Simulation summary

1. Ca4PtO6 [R-3c], electrons: HSE06 with spin–orbit coupling Seebeck coefficient at 300 K (doping 1e+18 per cm³) -710 μV/K, Seebeck coefficient at 300 K (doping 1e+19 per cm³) -512 μV/K, Seebeck coefficient at 300 K (doping 1e+20 per cm³) -319 μV/K, Seebeck coefficient at 300 K (doping 1e+21 per cm³) -147 μV/K
2. In7P2As2Sb3 [R3m]: r²SCAN volume 30.5 Å³/atom
3. tetragonal Pd2AuGa [P4/mmm]: r²SCAN reflectance (450 nm) 51 %, reflectance (550 nm) 57 %, reflectance (633 nm) 62 %, reflectance (650 nm) 64 %
4. Nb3Ta [Fm-3m]: HSE06 lowest optical phonon at the zone centre (negative if imaginary) 142.0 cm⁻¹
5. L12 TiPd3: r²SCAN vibrational free energy (50 K) 29 meV/atom, vibrational free energy (100 K) 25 meV/atom, vibrational free energy (200 K) 6 meV/atom, vibrational free energy (298 K) -24 meV/atom, vibrational free energy (600 K) -159 meV/atom, vibrational free energy (1000 K) -399 meV/atom
6. triclinic AgHgZnInSeS3 [P1]: TASK computed excess of the least direct gap over the band gap in TASK 0.00 eV
7. orthorhombic Zr2BC [Cmcm]: r²SCAN states at the Fermi level per eV per atom of its element (Zr 4d) 0.51, states at the Fermi level per eV per atom of its element (B 2p) 0.10, states at the Fermi level per eV per atom of its element (C 2p) 0.14
8. monoclinic Na3SmTm2Se6 [C2/m]: r²SCAN+rVV10 distance to the next valence band 0.00 eV
9. tetragonal EuMn4Al8 [I4/mmm]: r²SCAN electrons per atom (filled shells, Eu 5d) 2.4, band centre from the Fermi level (filled shells, Eu 5d) -2.59 eV, electrons per atom (filled shells, Eu 4f) 6.7, band centre from the Fermi level (filled shells, Eu 4f) -0.46 eV, electrons per atom (filled shells, Mn 3d) 5.8, band centre from the Fermi level (filled shells, Mn 3d) -2.37 eV
10. tetragonal MgSc3Ru2 [P4/mmm], point defect Ir_Ru, site fraction 1/8: r²SCAN+rVV10 substitution energy -1.10 eV
11. wurtzite magnesium telluride [P63mc], point defect F_Te, in the growth limit that most favours this defect: r²SCAN+rVV10 with HSE06 band edges (remark: further charges may be stable) formation energy with Fermi level at valence band top (charge +1) -0.24 eV, formation energy with Fermi level at valence band top (charge 0) 2.33 eV, formation energy with Fermi level at valence band top (charge -1) 4.70 eV
12. Sr2CuZnO4 [P4/mmm]: PBEsol lowest optical phonon at the zone centre (negative if imaginary) 59.18 cm⁻¹
13. monoclinic ordered Cs0.5Rb0.5CuS [P21/m]: r²SCAN+rVV10 elastic constant (C46) -2.1 GPa
14. P21/c Pt5Se4(001) on Pn-3m Ag2O(110): r²SCAN+rVV10 with HSE06 band edges (remark: this method failed a lab check: a barrier's change between two metals on one substrate) electron barrier 0.450 eV, hole barrier 0.580 eV
15. hexagonal Hg3S2Se [P63mc], (0001) in-plane biaxial strain of +2%: r²SCAN energy relative to the unstrained cell 5.768 meV/atom, mean in-plane stress, positive in tension 1.706 GPa
16. rhombohedral CaBi2ZrO6 [R3]: r²SCAN nearest neighbours (Zr–O) 2.05 Å, nearest neighbours (Bi–O) 2.22 Å, nearest neighbours (Ca–O) 2.28 Å